Simulation summary

Formula & Symmetry & System & Functional & Remark & Result \\
\hline
Sn$_4$Pb & P$\bar{3}$m1, #164 & on the lattice of In4Pb & PBEsol+D3 & - & density of states within about 0.2 eV of the Fermi level 0.505 states/eV per atom \\
Mg$_3$Au$_2$Zn & Cmmm, #65 & -2% uniaxial strain along [010] & PBEsol & doubtful: the k-mesh, or the interpolation on it, may be too coarse & density of states within about 0.2 eV of the Fermi level 0.260 states/eV per atom \\
C16 Zr$_2$Ni & I4/mcm, #140 & - & WC & - & density of states within about 0.2 eV of the Fermi level 1.066 states/eV per atom \\
In2GaAs2Sb & P3m1 & - & TM & - & density of states within about 0.2 eV of the Fermi level 0.054 states/eV per atom \\
Mg$_2$ScPd$_3$ & P4/mmm, #123 & - & r2SCAN & - & density of states within about 0.2 eV of the Fermi level 0.445 states/eV per atom \\
Ta$_3$Cr$_5$ & Cmmm, #65 & +3% uniaxial strain along [010], other dimensions held & PBEsol & - & density of states within about 0.2 eV of the Fermi level 0.714 states/eV per atom; energy relative to the unstrained cell 12.36 meV/atom; uniaxial stress, positive in tension 9.529 GPa \\
Ti$_2$Au & I4/mmm, #139 & - & rMS-RPBEl & - & density of states within about 0.2 eV of the Fermi level 0.428 states/eV per atom; mean Fermi velocity 4.148 10⁵ m/s \\
EuBi2O4I & P4/mmm & - & PBEsol & - & density of states within about 0.2 eV of the Fermi level 0.719 states/eV per atom; spin polarisation near the Fermi level 99.99 %; largest spin moment on one atom 6.076 μB \\